{"compound": "AsCu3Se4", "space_group": "Pmn2_1", "method": "DFT (r2SCAN)", "Fermi-level DOS projected onto Cu 3d orbitals (per eV per Cu atom)": 0.12, "Fermi-level DOS projected onto As 4s orbitals (per eV per As atom)": 0.12, "Fermi-level DOS projected onto As 4p orbitals (per eV per As atom)": 0.018, "Fermi-level DOS projected onto Se 4p orbitals (per eV per Se atom)": 0.20}
{"compound": "AuMg4Sn", "space_group": "R-3m", "method": "DFT (r2SCAN)", "Fermi-level DOS projected onto Au 5d orbitals (per eV per Au atom)": 0.023, "Fermi-level DOS projected onto Sn 5s orbitals (per eV per Sn atom)": 0.032, "Fermi-level DOS projected onto Sn 5p orbitals (per eV per Sn atom)": 0.63}